r2SCAN predicts that RaSrSi [Pnma] has a volume of the unit cell of 455.2 Å³ and a number of formula units Z of 4.

r2SCAN+U predicts that Be5Co3O8 [C2] has a conventional cell volume of 272.3 Å³ and a number of formula units Z of 2.

PBE+U gives SrTlMn₂F₇ [#74] a volume of the conventional unit cell (Z = 4) of 722.0 Å³ and a volume per atom of 16.41 Å³.

PET-OMat-S (machine-learned potential) gives CuAl2-type Ta₂Ni a volume of the unit cell (Z = 4) of 187.5 Å³.

r2SCAN+rVV10 gives BaCuO2 [Cmmm] a volume of the conventional unit cell (Z = 2) of 119.0 Å³.

PBE gives Ca₃LaGe₈ [#115] a cell volume V (12 atoms) of 291.7 Å³ and a volume per atom of 24.31 Å³.

PBEsol gives TaSi₅C₆ [#156] a unit-cell volume of 132.4 Å³ and a number of formula units Z of 1.

PBEsol gives chalcopyrite CuGaS₂ a cell volume of 292.6 Å³ and a number of formula units Z of 4.

r2SCAN+rVV10 predicts that HgAu₂SiTe₄ [#82] has a conventional cell volume of 501.6 Å³ and a number of formula units Z of 2.

r2SCAN+rVV10 gives Rb₃Ge₂I₇ [#139] a volume of the conventional unit cell (Z = 2) of 1010 Å³.

LDA gives Rb₃YCl₆ [#148] a cell volume V (hexagonal axes) of 944.3 Å³ and a number of atoms in the cell of 30.

HSE06 gives Sc₃InS₆ [#146] a unit-cell volume (hexagonal axes, 30 atoms) of 641.1 Å³.

GFN1-xTB (tight binding) predicts that 3R-NbS2 [R3m] has a conventional cell volume (hexagonal axes, 9 atoms) of 143.4 Å³.

PBE gives BaMgSnS₄ [#82] a volume of the conventional unit cell of 402.9 Å³ and a number of formula units Z of 2.

vdW-DF3-opt2 gives YIrGa5 [P4/mmm] a volume of the unit cell (Z = 1) of 127.3 Å³.

PET-MAD-S 1.6 (machine-learned potential) predicts that Ti2Nb2CN3 [I4/mmm] has a volume of the conventional unit cell of 166.0 Å³ and a number of formula units Z of 2.